Simulation summary

La2Y2O4I3Br (I4mm) by rev-vdW-DF2 => mean atomic volume 24.3 Å^3/atom